{"formula": "Li2MnI4", "sg": "I-42m", "xc": "r2SCAN+U", "unit cell volume [Å³]": 517.3, "number of atoms in the cell": 14}
{"formula": "Hf2ZrAuN", "sg": "P4/mmm", "xc": "PET-OMat-S (machine-learned potential)", "cell volume V (Z = 1) [Å³]": 86.39, "volume per atom [Å³]": 17.28}
{"formula": "WRu3Ga2", "sg": "P4/nmm", "xc": "r2SCAN", "volume of the unit cell [Å³]": 167.4, "number of atoms in the cell": 12, "volume per atom [Å³]": 13.95}
{"formula": "fluorite-type CrO2", "sg": "Fm-3m", "xc": "PBE0", "volume of the conventional unit cell [Å³]": 100.8, "number of formula units Z": 4}
{"formula": "SnGeSTe", "sg": "R3m", "xc": "PBEsol", "unit-cell volume (hexagonal axes) [Å³]": 298.8, "number of formula units Z": 3}
{"formula": "SrCoO6I", "sg": "P312", "xc": "r2SCAN+rVV10", "unit-cell volume [Å³]": 117.3, "number of atoms in the cell": 9}
{"formula": "NbMnAuSnSi", "sg": "Pm", "xc": "r2SCAN", "cell volume V (Z = 4) [Å³]": 354.2}
{"formula": "Co3Ge2Sb", "sg": "P6/mmm", "xc": "r2SCAN", "conventional cell volume (36 atoms) [Å³]": 512.6, "volume per atom [Å³]": 14.24}
{"formula": "IrNi", "sg": "R-3m", "xc": "LDA", "cell volume V (hexagonal axes) [Å³]": 72.94, "number of atoms in the cell": 6, "volume per atom [Å³]": 12.16}
{"formula": "Sc2ZnO4", "sg": "R3m", "xc": "AM05", "volume of the unit cell (hexagonal axes) [Å³]": 256.3, "number of atoms in the cell": 21}
{"formula": "B20 ruthenium monosilicide", "xc": "revPBE", "unit cell volume (8 atoms) [Å³]": 107.5, "volume per atom [Å³]": 13.44}
{"formula": "Rb3U2ZrSe6", "sg": "C2/m", "xc": "r2SCAN+rVV10", "unit cell volume (24 atoms) [Å³]": 719.8}
{"formula": "D022 niobium trialuminide", "sg": "I4/mmm", "xc": "r2SCAN", "conventional cell volume [Å³]": 125.8, "number of atoms in the cell": 8}
{"formula": "GaV2O5", "sg": "C2/c", "xc": "r2SCAN+U", "unit cell volume (Z = 4) [Å³]": 379.5}
{"formula": "PbSn2Se3", "sg": "Immm", "xc": "r2SCAN+rVV10", "volume of the conventional unit cell [Å³]": 329.8, "number of atoms in the cell": 12, "volume per atom [Å³]": 27.48}
{"formula": "Hf3PdCoCuAl3", "sg": "P-6", "xc": "PET-OMat-S (machine-learned potential)", "volume of the conventional unit cell [Å³]": 147.6, "number of atoms in the cell": 9, "volume per atom [Å³]": 16.40}
{"formula": "CuAt", "sg": "F-43m", "xc": "PET-MAD-S 1.6 (machine-learned potential)", "unit cell volume [Å³]": 238.4, "number of atoms in the cell": 8}
{"formula": "Ca16Bi31SbO64", "sg": "Cm", "xc": "r2SCAN+rVV10", "cell volume (224 atoms) [Å³]": 3779}
{"formula": "Ti2Nb4C3S3", "sg": "C2/c", "xc": "r2SCAN", "cell volume V [Å³]": 641.8, "number of formula units Z": 4}
{"formula": "Pt3Se4S2", "sg": "R3", "xc": "PBE+D3(BJ)", "volume of the conventional unit cell (hexagonal axes) [Å³]": 511.9, "number of atoms in the cell": 27}
{"formula": "YScPd4Al2", "sg": "P-6m2", "xc": "r2SCAN", "unit cell volume [Å³]": 142.7, "number of atoms in the cell": 8}
{"formula": "Ra2GdWO6", "sg": "P-6m2", "xc": "r2SCAN+U", "cell volume V (60 atoms) [Å³]": 966.6}
{"formula": "PtZr", "sg": "Pm-3m", "xc": "PBE", "cell volume V (Z = 1) [Å³]": 37.65}
{"formula": "C10H24P2O4", "sg": "C2/m", "xc": "rVV10", "unit-cell volume (Z = 2) [Å³]": 742.7}